Calculations on the (0001) facet of molybdenum boride MoB<sub>3</sub> (R-3m) (terminated by half a layer of Mo over 3 B) with r2SCAN yield a work function Φ of 2.60 eV. Calculations on the intermetallic SmZn(100) surface (Pm-3m) (terminated by Zn over Sm) with r2SCAN yield a work function Φ of 4.18 eV. With r2SCAN, we obtain for the (10-11) facet of zirconium titanium nitride ZrTiN<sub>2</sub> (R-3m) (terminated by N over Ti) a work function Φ of 4.40 eV. Calculations on the (10-14) facet of manganese cobalt germanide MnCo<sub>3</sub>Ge<sub>2</sub> (P-3m1) with r2SCAN yield a work function Φ of 4.63 eV.